{"formula": "MoO3·H2O", "sg": "Cmcm", "xc": "r2SCAN+rVV10", "total magnetic moment [μB/formula unit]": 0.00}
{"formula": "La2Co4GaAl", "sg": "P-3m1", "xc": "DFT (r2SCAN)", "total magnetic moment [μB/formula unit]": 6.10}
{"formula": "Mn2IrRh2PtAl2", "sg": "P-4m2", "xc": "WC", "remark": "another spin order may be lower", "total magnetic moment [μB/formula unit]": 8.83}
{"formula": "AuCrF7 (gold chromium fluoride)", "sg": "P-1", "xc": "r2SCAN+U+rVV10", "total magnetic moment [μB/formula unit]": 0.00}